First-principles data

formula  symmetry  system  theory  n-type Seebeck coefficient S (10¹⁹ cm⁻³, 300 K, AMSET) [μV/K]  AMSET power factor at 300 K and optimal electron doping [μW/(cm K²)]  peak n-type thermoelectric power factor S²σ at 300 K along the most favorable axis, from AMSET [μW/(cm K²)]  AMSET n-type PF_best/PF_worst at 300 K and the optimal doping for the best axis  zT_max (n-type, 300 K, assumed κ$_{lat}$)
ordered In$_{0.5}$Ga$_{1.5}$O$_{3}$  R$\bar{3}$  temperature: 300, bands: hse06, carriers: electrons, doping: 19  AMSET (r2SCAN's bands fitted to HSE06's, with spin-orbit coupling)  -105  3.9  3.9  1.0  0.11
CdAlBiTe  Pca21  temperature: 300, bands: hse06, carriers: electrons, doping: 19  AMSET (r2SCAN's bands fitted to HSE06's, with spin-orbit coupling)  -45  8.7  10.2  1.4  0.21